{"formula": "CoGa2Al6", "sg": "P-62m", "xc": "HSE06", "unit cell volume (9 atoms) [Å³]": 141.8}
{"formula": "PdAl₄Si", "sg": "R3̄m", "xc": "r2SCAN", "volume of the unit cell (hexagonal axes, 18 atoms) [Å³]": 313.7}
{"formula": "Rb₂LiBi", "sg": "Cmcm", "xc": "PBEsol", "cell volume V (16 atoms) [Å³]": 641.7, "volume per atom [Å³]": 40.11}
{"formula": "Ca₂MnO₄ (dicalcium manganate)", "sg": "I4/mmm", "xc": "r2SCAN+U+rVV10", "volume of the unit cell (14 atoms) [Å³]": 159.6}
{"formula": "Ni₄Ti₄Ge₇", "sg": "I4/mmm", "xc": "PBE", "cell volume V [Å³]": 857.4, "number of atoms in the cell": 60, "volume per atom [Å³]": 14.29}
{"formula": "La₅Os₂Si₂Sb₂O₃Br", "sg": "Amm2", "xc": "r2SCAN+rVV10", "unit cell volume (Z = 4) [Å³]": 1322}
{"formula": "YPtGe", "sg": "Imm2", "xc": "r2SCAN", "conventional cell volume [Å³]": 698.4, "number of atoms in the cell": 36}
{"formula": "Rh2Bi2SeS", "sg": "P21", "xc": "HISS", "conventional cell volume (12 atoms) [Å³]": 239.3}
{"formula": "MgZnO₂", "sg": "Cm", "xc": "SevenNet-0 (machine-learned potential)", "unit cell volume [Å³]": 295.5, "number of formula units Z": 6}
{"formula": "SnGeSi₆O₁₆", "sg": "C2/m", "xc": "rigid-ion Morse (force field)", "volume of the unit cell [Å³]": 426.9, "number of formula units Z": 2}
{"formula": "SrY₂Se₄", "sg": "Fd3̄m", "xc": "r2SCAN", "volume of the unit cell (Z = 8) [Å³]": 1810}
{"formula": "cotunnite (lead chloride)", "xc": "WC", "unit cell volume (12 atoms) [Å³]": 305.4}
{"formula": "rock-salt ZrN", "sg": "Fm-3m", "xc": "r2SCAN", "unit-cell volume [Å³]": 96.46, "number of formula units Z": 4, "volume per atom [Å³]": 12.06}
{"formula": "ZnCu₇", "sg": "Fm3̄m", "xc": "GFN1-xTB (tight binding)", "unit cell volume [Å³]": 459.8, "number of atoms in the cell": 32, "volume per atom [Å³]": 14.37}
{"formula": "Cu₈Zn₃", "sg": "C2/m", "xc": "r2SCAN", "cell volume (Z = 2) [Å³]": 263.1, "volume per atom [Å³]": 11.96}
{"formula": "GaBNP", "sg": "P3m1", "xc": "PBE", "volume of the unit cell [Å³]": 48.09, "number of formula units Z": 1}
{"formula": "InGa₂Al₃Sb₆", "sg": "R3", "xc": "r2SCAN", "unit cell volume (hexagonal axes, 36 atoms) [Å³]": 1086}
{"formula": "GeSe₂ (germanium diselenide)", "sg": "P3̄m1", "xc": "optB88-vdW", "cell volume (Z = 1) [Å³]": 71.80}
{"formula": "MgAu₅Cu₄", "sg": "P4/mmm", "xc": "PBEsol", "cell volume (10 atoms) [Å³]": 147.7}
{"formula": "P2Te2S", "sg": "R-3m", "xc": "HSE06+D3", "unit cell volume (hexagonal axes, 15 atoms) [Å³]": 338.2, "volume per atom [Å³]": 22.55}
{"formula": "PbGeSi", "sg": "C2/m", "xc": "PBEsol", "unit cell volume (Z = 4) [Å³]": 322.1}
{"formula": "Ag₃PS₄ (silver thiophosphate)", "sg": "Pmn2₁", "xc": "HSE06", "volume of the conventional unit cell [Å³]": 351.8, "number of atoms in the cell": 16}
{"formula": "CaTiPt₂Ga", "sg": "I4̄m2", "xc": "OFR2", "cell volume V [Å³]": 188.1, "number of atoms in the cell": 10}
{"formula": "Th₂Ga", "sg": "I4/mcm", "xc": "r2SCAN", "cell volume (Z = 4) [Å³]": 333.0}
{"formula": "ScTe₄", "sg": "P4/mcc", "xc": "MACE-MPA-0 (machine-learned potential)", "unit cell volume [Å³]": 330.5, "number of atoms in the cell": 10}
{"formula": "Lu₂Ni₂Sn", "sg": "P4/mbm", "xc": "PBEsol", "volume of the unit cell (Z = 2) [Å³]": 181.0, "volume per atom [Å³]": 18.10}
{"formula": "Cs₂UO₄ (cesium uranate)", "sg": "I4/mmm", "xc": "r2SCAN", "volume of the unit cell (Z = 2) [Å³]": 290.3}
{"formula": "Li₅Mn₂O₈", "sg": "Pm", "xc": "r2SCAN+U", "cell volume V (Z = 1) [Å³]": 167.7}
{"formula": "LaScSi₂O₇", "sg": "C2", "xc": "MACE-MPA-0 (machine-learned potential)", "cell volume V (22 atoms) [Å³]": 287.4}
{"formula": "Bi2Sb2Te2S", "sg": "R-3m", "xc": "r2SCAN+D4", "unit cell volume (hexagonal axes, 21 atoms) [Å³]": 688.0}
{"formula": "Sn₂TiSe₆", "sg": "C2/m", "xc": "r2SCAN+D3(BJ)", "volume of the unit cell (Z = 2) [Å³]": 456.3, "volume per atom [Å³]": 25.35}
{"formula": "ZrWMnOs", "sg": "I4̄m2", "xc": "PET-OMat-S (machine-learned potential)", "unit cell volume (8 atoms) [Å³]": 125.1}